| Crystal | Symmetry | Theory | Remark | Result |
|---|---|---|---|---|
| Al2SF4 | P42/n, #86 | DFT-r2SCAN | - | magnetic moment 0.00 μB per formula unit |
| C6H20CuNiO16 | P-1, #2 | r2SCAN+U+rVV10 | - | total spin moment 3.00 μB per formula unit |
| K2Ni2NpSe4 | C2/m | DFT-r2SCAN | - | net moment 1.00 μB per formula unit |
| iron platinum | R-3m, #166 | LDA (VWN) | - | magnetic moment per formula unit 3.11 μB |
| FrRuF6 | R-3m, #166 | DFT-HSE06 | other calculations of this phase find no net moment | net moment 3.00 μB/formula unit |
| HfCrB4 | Cmmm, #65 | DFT-r2SCAN | - | total spin moment per formula unit 0.00 μB |
| MnCo2Zn | P4/mmm | DFT-r2SCAN | - | total spin moment 0.00 μB/formula unit |
| CsNaSn2Se5 | C2 | r2SCAN+rVV10 | - | total spin moment 0.00 μB/formula unit |
| perovskite YTiO3 | Pnma | DFT-HSE06 | - | magnetic moment per formula unit 1.0 μB |
| Na2CoS2O6 | C2/m, #12 | PBE+U | - | magnetic moment 0.00 μB per formula unit |
| NbRh2B2 | P31 | DFT-r2SCAN | - | total spin moment per formula unit 0.00 μB |
| Cr2SbTe | P-6m2, #187 | DFT-PBEsol | another spin order may be lower | total magnetic moment per formula unit 5.92 μB |
| LiPt2Al | P4/mmm, #123 | DFT-r2SCAN | - | magnetic moment per formula unit 0.00 μB |
| CsBeAl2SbTe3 | C2221, #20 | HSE06+D3 | - | net magnetic moment per formula unit 0.00 μB |
| nickel oxide | Fm-3m, #225 | r2SCAN+D3 | D3 may have made this false; in its own antiferromagnetic order | magnetic moment 0.00 μB/formula unit |
| MnRh2Pt | I-4m2, #119 | DFT-r2SCAN | - | total spin moment 0.00 μB/formula unit |